At the PET-OMat-S (machine-learned potential) level, cubic ScHfAl4 in F-43m, No. 216 shows a conventional cell volume of 424.5 Å³ and a number of atoms in the cell of 24. According to DFT-r2SCAN, tetragonal CaNi4As2 in P42/mnm, No. 136 has a unit cell volume (14 atoms) of 194.9 Å³. According to DFT-PBEsol, monoclinic In5N2PSbAs in Cm, No. 8 has a cell volume V of 451.2 Å³ and a number of atoms in the cell of 20. At the r2SCANh level, blue vitriol (CuSO4·5H2O) shows a volume of the conventional unit cell of 355.7 Å³ and a number of formula units Z of 2. At the DFT-PBE level, KNaPbN2 in P-4m2 shows a unit-cell volume (5 atoms) of 108.6 Å³ and a volume per atom of 21.72 Å³. At the DFT-PBEsol level, monoclinic TaPtGe in P21/m, No. 11 shows a cell volume of 95.56 Å³ and a number of formula units Z of 2. According to r2SCAN+rVV10, tetragonal beryllium molybdate in I-4, No. 82 has a unit cell volume of 202.9 Å³ and a number of formula units Z of 2. At the DFT-PBEsol level, orthorhombic ZrMoSi in Pnma, No. 62 shows a unit cell volume of 198.0 Å³ and a number of formula units Z of 4. At the SevenNet-0 (machine-learned potential) level, MnCo2Ni5 in Cmmm shows a conventional cell volume of 175.2 Å³, a number of formula units Z of 2 and a volume per atom of 10.95 Å³. According to r2SCAN+U, monoclinic CaVO3 in C2/c, No. 15 has a volume of the conventional unit cell (20 atoms) of 215.4 Å³. At the SevenNet-l3i5 (machine-learned potential) level, trigonal ZrNbVN3 in P-3m1, No. 164 shows a unit cell volume (Z = 2) of 126.2 Å³. According to DFT-PBEsol, tetragonal HfGeSnSiO8 in I-4m2, No. 119 has a unit cell volume (24 atoms) of 267.0 Å³ and a volume per atom of 11.12 Å³. According to GFN1-xTB (tight binding), trigonal InAl2P2As in P3m1, No. 156 has a conventional cell volume of 138.3 Å³ and a number of formula units Z of 1. According to r2SCAN+rVV10, monoclinic Pb4O2SBr2 in C2/m, No. 12 has a unit cell volume (18 atoms) of 453.9 Å³. According to LAK, orthorhombic ThAu in Cmcm, No. 63 has a unit cell volume (Z = 4) of 220.0 Å³ and a volume per atom of 27.50 Å³. According to RPBE, Y3Fe5O12 in Ia-3d has a cell volume of 1974 Å³, a number of atoms in the cell of 160 and a volume per atom of 12.34 Å³.